First-principles data

CsVF4 (cesium vanadium fluoride) (P2/c, monoclinic); r2SCAN+U; specific heat c_v at 298 K 0.494 J/(g K)
Y-Au-Al compound YAu2Al3 (C2/m, monoclinic); DFT-r2SCAN; closest Au–Al contact distance 2.48 Å; closest Y–Au contact distance 3.15 Å
CrIrBr6 (C2); r2SCAN+U+rVV10; volume 26.3 Å^3/atom
NaMo3O8 (Amm2); DFT-r2SCAN; minimum ħω_p over polarizations 1.04 eV; principal plasma energy ratio ħω_p,mid/ħω_p,max 0.71; solar absorptivity of a planar surface 40 %; light transmittance τ_v of a layer of thickness 10 nm under daylight illumination 89 %; plasmonic quality factor −ε_1/ε_2 at 633 nm 2.40; spectral reflectance at 633 nm 77 %
MgMnScO4 (magnesium manganese scandium oxide) (Cm, monoclinic); r2SCAN+U; ρ 3.95 g/cc; energy relative to the most stable decomposition products 61 meV/atom
Nb5TcNi2B6 (niobium technetium nickel boride) (Amm2, orthorhombic); phonons alone in PBEsol, at 300 K; electronic mean free path ℓ at room temperature 5.9 nm
Pd-Ni-Co-In compound PdNi6Co2In3 (P3m1, trigonal); DFT-r2SCAN; net magnetic moment μ 0.40 μ_B/atom
InGeTaO6 (P-31c, trigonal); DFT-r2SCAN; electric field gradient V_zz at In -0.23 ×10²¹ V/m²; (V_xx − V_yy)/V_zz at the In site 0.00; In quadrupolar coupling constant C_Q (absolute value) 4.29 MHz; highest In NQR frequency 0.715 MHz; electric field gradient V_zz at Ge 0.44 ×10²¹ V/m²; (V_xx − V_yy)/V_zz at the Ge site 0.00
potassium tetraselenoantimonate (R3c, rhombohedral); r2SCAN + SOC; Seebeck coefficient S of the undoped material at 900 K -268 μV/K
FrMoBr6 (francium molybdenum bromide) (C2/c, monoclinic); r2SCAN+U+rVV10 shifted to the HSE06 gap; long-wavelength refractive index 2.65; ε_∞ 7.05; refractive index n (λ = 589 nm) 1.75; static electronic birefringence 0.282; optical anisotropy Δn (589 nm) 0.752; optical absorption edge at 1 μm⁻¹ (direct transitions only) 1.11 eV
Ca2MgS3 (calcium magnesium sulfide) (Immm, orthorhombic); DFT-r2SCAN; ω_LO,max 375 1/cm
sodium disulfide (P-1, triclinic); DFT-r2SCAN; theoretical band gap E_g 1.98 eV
Hf2Ti2N3 (Imm2); DFT-r2SCAN; electron-phonon coupling parameter 0.516; electronic MFP λ_e (T = 300 K) 4.701 nm
Ca2WTiO6 (calcium tungsten titanium oxide) (C2/m, monoclinic); DFT-HSE06; volume 11.5 Å^3/atom
Nb2Co3Ge (P63/mmc); DFT-r2SCAN; volume 13.7 Å^3/atom
chalcopyrite silver gallium telluride, temperature: 300, mass of: Ag, mass: 6.9; Boltzmann equation in r2SCAN+rVV10, with Ag's mass set to 6.9; average lattice thermal conductivity at room temperature (BTE, r2SCAN) with the atomic mass of one element changed 3.39 W/mK; lattice thermal conductivity along the most conductive direction at room temperature (BTE, r2SCAN, atomic mass of one element changed) 3.53 W/mK; lowest directional κ_L at room temperature (r2SCAN, phonon BTE, mass of one element altered) 3.10 W/mK; lattice thermal conductivity anisotropy κ_max/κ_min at room temperature with one element's mass changed (BTE, r2SCAN) 1.14; isotopically pure average lattice thermal conductivity at room temperature (r2SCAN, BTE, one element's mass changed) 3.44 W/mK; average phonon linewidth-to-frequency ratio at room temperature from the r2SCAN Boltzmann transport equation with the mass of one element modified 3.26 %
MnZrSnSe3 (manganese zirconium tin selenide) (Cmcm, orthorhombic); r2SCAN+rVV10; volume 22.6 Å^3/atom
CdZrBr6 (cadmium zirconium bromide) (P-31c, trigonal); DFT-HSE06; theoretical minimum vertical gap between the valence and conduction bands 3.62 eV; theoretical SOC-corrected band gap 3.48 eV; theoretical min. direct gap (incl. SOC) 3.48 eV
Zr-Pd-Bi compound Zr3Pd4Bi4 (P-43m, cubic); DFT-r2SCAN; compression modulus 98 GPa
digallium pentatelluride (I4/m, tetragonal), H_i, in the growth environment that most promotes this defect; r2SCAN+rVV10 with HSE06 band edges (remark: further charges may be stable); defect formation energy with E_F halfway between the VBM and CBM 1.48 eV
amorphous In17Ge15Se68; r2SCAN+rVV10 (remark: a learned potential made the glass); high-frequency dielectric constant ε_∞ 7.37; total static dielectric constant 12.9
Na2GeN2 (I4/mmm, tetragonal), ε_biax = -0.75% in the (100) plane; DFT-r2SCAN; volume 16.1 Å^3/atom
KLi2P (potassium lithium phosphide) (R3m, rhombohedral); PET-OMat-S+D3(BJ) (machine-learned potential); frequency of the lowest Γ-point optical mode (negative values denote imaginary frequencies) 72.42 1/cm; κ_l,avg (300 K) 3.004 W/mK; lattice thermal conductivity perpendicular to the c axis at room temperature 3.523 W/mK; c-axis lattice thermal conductivity at room temperature 1.964 W/mK; mean phonon thermal conductivity κ_ph at room temperature, excluding phonon-isotope scattering 3.058 W/mK
2H-CuScO2 (P63/mmc), C on O's site; r2SCAN with HSE06 band edges (remark: further charges may be stable); full width at half maximum of the emission band at room temperature for electron capture at charge 0 0.47 eV
LuFePoO6 (P-31c, trigonal); r2SCAN+U; antiferromagnetic ordering temperature 4.3 K; mean-field estimate of the ordering temperature 5.8 K; asymptotic Curie temperature -6.1 K; spin-wave bandwidth 0.69 meV; maximum magnon velocity 0.41 km s⁻¹
Cs2Rb3UO6 (cesium rubidium uranium oxide) (C2/m, monoclinic); DFT-r2SCAN; spontaneous magnetization 0.043 T
C7H14NNaO9P2 (P-1, triclinic); r2SCAN+rVV10; CBM effective mass 15.00 m_e
TlAu2Sb (thallium gold antimonide) (R-3m, rhombohedral); PET-OMAD-S (machine-learned potential); frequency of the lowest Γ-point optical mode (negative values denote imaginary frequencies) 60.67 1/cm
Mn-Ga compound MnGa (R-3m, rhombohedral); PBEsol+DMFT; maximum dynamically screened moment of a d shell in the paramagnetic state 2.926 μ_B; maximum instantaneous local moment of a d shell 3.244 μ_B
InMnGaCl6 (indium manganese gallium chloride) (P312, trigonal); DFT-HSE06; theoretical band gap E_g 2.90 eV
Ti3Co2Sn3 (P-62m); DFT-r2SCAN; DOS at the Fermi level 0.66 per eV per atom
spinel FeV2O4; r2SCAN+rVV10; cohesive energy 6.09 eV per atom